{"formula": "ordered LiTa₀.₅Nb₀.₅O₃", "sg": "R3, No. 146", "xc": "SevenNet-l3i5 (machine-learned potential)", "unit cell volume (hexagonal axes, 30 atoms) [Å³]": 330.5, "volume per atom [Å³]": 11.02}
{"formula": "BMo₄Zr₉", "sg": "P6₃/mmc, No. 194", "xc": "r²SCAN", "unit cell volume [Å³]": 553.3, "number of atoms in the cell": 28, "volume per atom [Å³]": 19.76}
{"formula": "CN₂Ti₂W", "sg": "Imm2, No. 44", "xc": "PET-OMAD-S (machine-learned potential)", "unit cell volume [Å³]": 116.2, "number of formula units Z": 2}
{"formula": "TaMoCo4", "sg": "F-43m", "xc": "MS-PBEl", "remark": "doubtful: a missing or small moment may come from starting with too little spin, or none", "unit cell volume [Å³]": 287.2, "number of atoms in the cell": 24}